Simulation summary

Crystal & Symmetry & Functional & Result \\
\hline
ordered InP$_{0.75}$Sb$_{0.25}$ & Amm2 & r2SCAN+D3(BJ)-ATM & cell volume V 442.5 Å³; number of atoms in the cell 16 \\
Ba2(CO3)(TeO3) & P-1 & r2SCAN meta-GGA & cell volume V (20 atoms) 341.8 Å³; volume per atom 17.09 Å³ \\
Zr2NbMo3 & R-3m & PET-OMAD-S (machine-learned potential) & cell volume V (hexagonal axes, 18 atoms) 328.0 Å³ \\
Hf$_2$TiS$_5$Se & Cm & HSE06+D3(BJ) & cell volume V (18 atoms) 371.0 Å³; volume per atom 20.61 Å³ \\
V$_3$MnO$_4$F$_4$ & Ama2 & PBE+U & cell volume V (Z = 4) 554.9 Å³; volume per atom 11.56 Å³ \\
α-germanium(II) sulfide & - & rev-vdW-DF2 & cell volume V (Z = 4) 164.5 Å³ \\
Ru2Be2Ga & I4/mmm & r2SCAN meta-GGA & cell volume V (Z = 2) 113.9 Å³; volume per atom 11.39 Å³ \\
Nb$_2$Te$_3$ & P6$_3$/mmc & rev-vdW-DF2 & cell volume V 246.4 Å³; number of formula units Z 2 \\